crystal  symmetry  theory  magnitude of the Zr quadrupole coupling constant [MHz]  position of the highest-frequency peak in the zirconium NQR spectrum [MHz]  electric field gradient V$_{zz}$ at Co [×10²¹ V/m²]  EFG asymmetry parameter η at the Co site  magnitude of the Co quadrupole coupling constant [MHz]  position of the highest-frequency peak in the cobalt NQR spectrum [MHz]
Co$_2$MgZr$_2$  Immm  r2SCAN meta-GGA  5.58  1.58  2.96  0.37  30.1  6.36